* AlTaO4 (#216), with the lattice vectors of GaTaO4: r²SCAN+D3(BJ)-ATM lowest optical phonon at the zone centre (negative if imaginary) 136.5 cm⁻¹, mean electronic relative permittivity 2.138, long-wavelength refractive index (mean over directions) 1.462, birefringence (extraordinary less ordinary index) 0.000
* Li4TiSe4 (#62), (100) surface plane: r²SCAN+rVV10 surface energy 0.34 J/m2
* CdBeTe2 (#122), interstitial Te: r²SCAN+rVV10 with HSE06 band edges emission width at 300 K (electron capture at charge +1) 0.22 eV
* SrAgSi (#194): SCAN (remark: doubtful: it includes the strain energy of another functional's geometry) formation energy -0.37 eV/atom
* TiTaNb3Te2Se6 (#194), double counting: fixed, kelvin: 600: PBEsol+DMFT at 600 K with a fixed double counting, paramagnetic paramagnet's gap by DMFT 0.0 eV, mass enhancement by DMFT 1.69, electronic heat capacity coefficient γ by DMFT, per formula unit 13.3 mJ/(mol K²), paramagnet's largest lasting local moment along one axis by DMFT 0.64 μB, largest instantaneous local moment along one axis by DMFT 1.71 μB
* Ag2MgSnSe4 (I-4), Se vacancy: r²SCAN+rVV10 with HSE06 band edges (remark: further charges may be stable) emission width at 300 K (electron capture at charge +1) 0.35 eV
* Co2AlB2 (#65): r²SCAN Curie Weiss temperature 91 K
* MoNiAs (#189), (10-10) surface plane, thickness t = 20.6 Å: LDA (remark: doubtful: it includes the strain energy of another functional's geometry) surface energy 2.33 J/m2
* Y3AlO6 (#148): r²SCAN gap slope with pressure 11.3 meV/GPa, computed gap slope with log volume -1.84 eV, computed least direct gap slope with log volume -1.84 eV, hydrostatic bulk modulus 162 GPa
* PdAgAu4 (C2/m): r²SCAN unscreened plasma energy of free electrons 7.37 eV, least unscreened plasma energy over polarisations 6.82 eV, plasmonic quality −ε1/ε2 at 633 nm 0.77, sunlight absorbed by an opaque piece 28 %, daylight through a 10 nm film 35 %, width of hyperbolic range 0.00 eV
* KP3O8 (Pnma): HSE06 computed band gap 7.12 eV
* Ru2AuAl3 (#65): r²SCAN mean Bader charge (Ru) -2.19 e, mean Bader charge (Au) -1.78 e, mean Bader charge (Al) 2.05 e
* Ba3Al2Ge2 (#71), (100) surface plane, thickness t = 10.8 Å: BEEF-vdW density of states within about 0.2 eV of the Fermi level 0.984 states/eV per atom
* YSc3Hf2N6 (#12): r²SCAN mean Bader charge (Y) 1.85 e, mean Bader charge (Sc) 1.81 e, mean Bader charge (Hf) 2.21 e, mean Bader charge (N) -1.95 e
* CrNp2Cl8 (#12): r²SCAN+U+rVV10 hole mass (along b) 1.6 m_e
* YSi/BP(110): r²SCAN interface energy 0.535 J/m²
* Y2PdZn3 (#25): r²SCAN volume 20.0 Å³/atom
* SnF4 (#14): HSE06 computed least direct gap 5.98 eV, computed band gap with spin-orbit coupling 5.90 eV, computed least direct gap with spin-orbit coupling 5.99 eV
* CdWN2 (#194): RPA@r²SCAN formation energy -0.09 eV/atom
* CsRb2InBi2 (#72): r²SCAN+rVV10 mean Bader charge (Cs) 0.65 e, mean Bader charge (Rb) 0.73 e, mean Bader charge (In) 0.27 e, mean Bader charge (Bi) -1.19 e
* SrCo2Cl6 (C2/c): r²SCAN+U+rVV10 largest spin moment within a sphere 2.57 μB, best other order less best altermagnet -0.7 meV per magnetic atom
* Li2CuScO4 (#119): r²SCAN largest spin moment within a sphere 0.71 μB
* Mg4Pt2GaSi (#187): r²SCAN-L density of states within about 0.2 eV of the Fermi level 0.156 states/eV per atom
* Ru2Ge (#62), (210) surface plane: r²SCAN work function 4.79 eV
* AgMo6Te6 (#12): r²SCAN+rVV10 width of hyperbolic range 0.00 eV, mean interband ε2 from 800 to 2500 nm 6.1
* La2Ir2Ge (#15): r²SCAN states at the Fermi level per eV per atom of its element (La 5d) 0.62, states at the Fermi level per eV per atom of its element (La 4f) 0.074, states at the Fermi level per eV per atom of its element (Ir 5d) 0.39, states at the Fermi level per eV per atom of its element (Ge 4s) 0.033, states at the Fermi level per eV per atom of its element (Ge 4p) 0.35
* InGa2N2As (Imm2), neutral As vacancy, 30-atom cell, from the pure elements: LDA (remark: doubtful: it includes the strain energy of another functional's geometry) formation energy -0.95 eV
* ordered Hf0.5Zr0.5O2 (#115), holes: HSE06 with spin–orbit coupling Seebeck coefficient at 300 K (doping 1e+18 per cm³) 766 μV/K, Seebeck coefficient at 300 K (doping 1e+19 per cm³) 568 μV/K, Seebeck coefficient at 300 K (doping 1e+20 per cm³) 373 μV/K, Seebeck coefficient at 300 K (doping 1e+21 per cm³) 191 μV/K
* TaCr2/6H-SiC(0001): r²SCAN interface energy 2.17 J/m²
* ordered SrGe1.5Si0.5 (#69): r²SCAN mean Bader charge (Sr) 1.38 e, mean Bader charge (Ge) -0.76 e, mean Bader charge (Si) -0.49 e
* TiBi2 (#70), (111) surface plane: r²SCAN work function 4.26 eV
* AlPO3Se (#1): PBEsol lowest optical phonon at the zone centre (negative if imaginary) 67.66 cm⁻¹, mean electronic relative permittivity 3.046, long-wavelength refractive index (mean over directions) 1.745